Simulation summary

Formula  Space group  Method  Result
RbAlTiO4  Pmm2  r2SCAN, static, by perturbation theory  powder d_eff in the static limit 1.77 pm/V; static second-harmonic d coefficient for like polarizations in the most favorable direction 2.64 pm/V
Li2SrGeS4  I-42m  r2SCAN, static, by perturbation theory  powder d_eff in the static limit 6.04 pm/V; largest static nonlinear optical coefficient d for parallel polarisations 8.26 pm/V
LiBe2H3I2  P321  r2SCAN, static, by perturbation theory  powder d_eff in the static limit 0.16 pm/V; largest static nonlinear optical coefficient d for parallel polarisations 0.23 pm/V
lithium thiophosphate  Pmn21  r2SCAN, static, by perturbation theory  powder d_eff in the static limit 3.95 pm/V; static second-harmonic d coefficient for like polarizations in the most favorable direction 5.84 pm/V